{"formula": "MgZn3Se4", "sg": "P-43m", "case": "Se vacancy, in the growth that favours it most", "xc": "r2SCAN with HSE06 band edges", "energy of formation for net charge +2 with the electron chemical potential at the VBM [eV]": -0.76, "energy of formation for net charge +1 with the electron chemical potential at the VBM [eV]": 1.07, "energy of formation for net charge 0 with the electron chemical potential at the VBM [eV]": 2.28, "energy of formation for net charge -1 with the electron chemical potential at the VBM [eV]": 4.91, "energy of formation for net charge -2 with the electron chemical potential at the VBM [eV]": 7.59}
{"formula": "ScPd₂Ni", "sg": "No. 123", "xc": "MS0", "D(E) averaged from about 0.4 eV below to about 0.4 eV above EF [states/eV per atom]": 0.522, "spin polarization around the Fermi energy [%]": -60.08, "highest spin magnetic moment among all atomic sites [μB]": 0.601}
{"formula": "Sn6SSeTe4", "sg": "P3m1", "xc": "HISS", "calculated smallest direct gap [eV]": 0.474}
{"formula": "baddeleyite (zirconia)", "case": "Cu_Zr defect", "xc": "r2SCAN with HSE06 band edges", "(2+/+) defect level above the top of the valence band [eV]": 0.73, "(2+/+) defect level below the bottom of the conduction band [eV]": 4.48, "(+/-) defect level above the top of the valence band [eV]": 0.96, "(+/-) defect level below the bottom of the conduction band [eV]": 4.25}
{"formula": "Sc₂RhPt", "sg": "No. 225", "xc": "r2SCAN", "reflectance (λ = 450 nm) [%]": 27, "reflectance (λ = 550 nm) [%]": 42, "reflectance (λ = 633 nm) [%]": 63, "reflectance (λ = 650 nm) [%]": 65}
{"formula": "Ca₂GaRuO₆", "sg": "No. 14", "xc": "r2SCAN", "vibrational Helmholtz free energy at 50 K [meV atom⁻¹]": 64, "vibrational Helmholtz free energy at 100 K [meV atom⁻¹]": 63, "vibrational Helmholtz free energy at 200 K [meV atom⁻¹]": 55, "vibrational Helmholtz free energy at 298 K [meV atom⁻¹]": 40, "vibrational Helmholtz free energy at 600 K [meV atom⁻¹]": -45, "vibrational Helmholtz free energy at 1000 K [meV atom⁻¹]": -212}
{"formula": "Sr₂ZnP₂", "sg": "No. 72", "xc": "r2SCAN and r2SCAN+rVV10", "high-frequency dielectric constant": 7.94, "ionic dielectric constant": 9.51, "refractive index": 2.82, "birefringence δ": 0.223, "optical reflectivity at photon energies below Eg": 0.227, "electronic polarizability αe [Å³ per formula unit]": 20.6}
{"formula": "Hf2RuCu", "sg": "Fm-3m", "xc": "r2SCAN+rVV10", "heat of formation [eV atom⁻¹]": -0.43}
{"formula": "C₄H₄BrCsN₂O₃", "sg": "No. 14", "case": "(111) face, outermost layer H, subsurface OHBr", "xc": "r2SCAN+rVV10", "outward shift δz of outer H atoms with respect to mid-slab [Å]": 0.11}
{"formula": "Pd₅InS", "sg": "No. 123", "xc": "r2SCAN", "energy of the highest-frequency phonon mode [meV]": 34}
{"formula": "HfNbMn₂", "sg": "No. 139", "xc": "r2SCAN", "magnitude of CQ(Nb) [MHz]": 19.8, "highest NQR transition frequency for Nb [MHz]": 3.29, "manganese electric field gradient (Vzz) [×10²¹ V/m²]": -1.33, "quadrupole asymmetry parameter for manganese": 0.00, "magnitude of CQ(Mn) [MHz]": 10.6, "highest NQR transition frequency for Mn [MHz]": 3.19}
{"formula": "Tl₂Zr₃S₆", "sg": "No. 12", "xc": "HSE06", "calculated energy gap [eV]": 0.00}
{"formula": "La₄RuPt₂", "sg": "No. 55", "xc": "r2SCAN", "ruthenium electric field gradient (Vzz) [×10²¹ V/m²]": -5.43, "quadrupole asymmetry parameter for ruthenium": 0.69, "magnitude of CQ(Ru) [MHz]": 60.4, "highest NQR transition frequency for Ru [MHz]": 16.8}
{"formula": "BaMgWF7", "sg": "P21/c", "xc": "r2SCAN+U", "me* [m0]": 0.55}
{"formula": "NbCo₄Al", "sg": "No. 216", "xc": "rMS-RPBEl", "heat of formation [eV atom⁻¹]": -0.21}
{"formula": "Au₈GaSi₂", "sg": "No. 12", "xc": "r2SCAN", "L*": 88, "a*": 0.00, "CIELAB b*": 8, "CIELAB chroma C*": 8}